- Am2 Cr1 O7 Sb1 (No. 74): r²SCAN+U electron density of states mass 3.2 m_e, effective density of conduction states at 300 K 1.4e+20 per cm³, distance to the next conduction band of its spin 0.14 eV, distance to the conduction bottom of the other spin 1.06 eV, hole mass 2.7 m_e, hole density of states mass 2.5 m_e
- Ga2AsSb (Cm): r2SCAN lowest optical phonon at the zone centre (negative if imaginary) 50.29 cm⁻¹
- amorphous Ge28Se46Te26: r²SCAN with HSE06's shift (remark: a learned potential made the glass) refractive index at 1550 nm 2.971
- MgSc2Pd3 (P4/mmm), at 5 GPa: MACE-MPA-0 (machine-learned potential) lowest optical phonon at the zone centre (negative if imaginary) 85.08 cm⁻¹
- Pb4Sn2S3Te3 (P3m1), Li substituting for Sn (next to 3 S and 3 Te), 1 in 6: AM05 (remark: doubtful) net spin moment of the cell 0.009 μB, largest spin moment on one atom 0.001 μB
- Li3TlTiS4 (P-43m), Eu on Li's site: r²SCAN+rVV10 with HSE06 band edges zero phonon line (hole capture at charge 0) 2.61 eV, relaxation energy (hole capture at charge 0) 0.39 eV, mean phonon energy (hole capture at charge 0) 30 meV, classical barrier to nonradiative capture (hole capture at charge 0) 3.20 eV, emission peak if radiative (hole capture at charge 0) 2.22 eV, emission width at 300 K (hole capture at charge 0) 0.35 eV
- Nb1 Pt1 Rh1 Ru1 (No. 47): r2SCAN reflectance (450 nm) 65 %, reflectance (550 nm) 66 %, reflectance (633 nm) 66 %, reflectance (650 nm) 66 %
- Ag1 Br6 Fr2 Lu1 (No. 225), +1.5% uniaxial strain along [110]: r²SCAN+D3(BJ)-ATM (remark: without LO-TO splitting) top optical phonon 187 cm-1
- Mn3Cr5Fe3Si5 (R3m), -1.5% biaxial strain in the (0001) plane: PBEsol+DMFT largest lasting moment of a d shell in the paramagnet 2.320 μB, largest instantaneous moment of a d shell 2.792 μB
- SbTe2 (P-3m1): r²SCAN+rVV10 nearest neighbours (Sb–Te) 3.02 Å
- Cu5 Ge2 Ni1 (No. 55): r2SCAN reflectance (450 nm) 47 %, reflectance (550 nm) 63 %, reflectance (633 nm) 70 %, reflectance (650 nm) 72 %
- perovskite SrHfS3 (Pnma): r2SCAN static permittivity 38.2
- Rh2Cu3 (I4/mmm): r2SCAN volume 12.6 Å³/atom
- rutile TiO2, F–vacancy pair moving on the O sublattice, triply positive: HSE06 (remark: The guest and the vacancy have formal charges of one sign, so they may repel, and be kept together only by the definition; this method missed its lab check) migration barrier (in all three dimensions) 1.35 eV
- Na3Ca2BiO6 (Fddd): r2SCAN energy above hull 0.0 meV/atom, cohesive energy 4.35 eV/atom, density 4.71 g/cm³, formation energy with spin-orbit coupling -2.084 eV/atom
- Ca2 Ge4 Ni1 Pt3 (No. 115): r2SCAN computed band gap with spin-orbit coupling 0.00 eV
- P3 Sn1 (No. 166): r2SCAN states at the Fermi level per eV per atom of its element (Sn 5s) 0.15, states at the Fermi level per eV per atom of its element (Sn 5p) 0.18, states at the Fermi level per eV per atom of its element (P 3p) 0.14
- Ti4CNS2 (P-3m1): r2SCAN absorption of a small sphere in water (400 to 700 nm) 22 μm²/μm³, absorption of a small sphere in water (700 to 1350 nm) 5.8 μm²/μm³
- CsCl-type TiBe, hole carriers: r²SCAN + SOC (remark: The undoped crystal's own electrons and holes change the coefficient by 10 μV/K or more up to 10²¹ per cm³ at 300 K, up to 10²¹ at 600 K and up to 10²¹ at 900 K, and the second set's often at heavier doping and lower temperature too. Those values hang on the overlap, and on giving electrons and holes the same relaxation time. HSE06 gives these bands no gap) highest power factor over relaxation time (300 K) 6.9 ×10¹⁰ W/(m K² s), highest power factor over relaxation time (600 K) 16 ×10¹⁰ W/(m K² s), highest power factor over relaxation time (900 K) 14 ×10¹⁰ W/(m K² s)
- Hf6CuZn5 (Immm): r2SCAN plasma frequency 3.07 eV, rms Fermi velocity 3.40 ×10⁵ m/s, resistivity times mean free path 19.1 ×10⁻¹⁶ Ω m², lowest plasma frequency 2.87 eV, highest plasma frequency 3.24 eV, resistivity times mean free path along best axis 17.7 ×10⁻¹⁶ Ω m²
- Ag4 Mg2 Sr1 (No. 139): r2SCAN quadrupole coupling size (Mg) 0.199 MHz, highest NQR line (Mg) 0.060 MHz, field gradient Vzz (Ag) 6.11 ×10²¹ V/m², field gradient's asymmetry (Ag) 0.79
- GdYBiO2 (No. 139), chemically disordered alloy: r2SCAN mixing energy 0.6 meV/atom, interaction parameter 0.006 eV per shared site, net spin moment 0.00 μB/atom, density 7.87 g/cm³, volume above Vegard's law 0.2 %
- Cr1 Pt6 V1 (No. 123): r2SCAN net moment 0.53 μB/atom
- Ga2 In3 Mg2 (No. 2): r2SCAN absorption of a small sphere in water (400 to 700 nm) 6.9 μm²/μm³, absorption of a small sphere in water (700 to 1350 nm) 2.3 μm²/μm³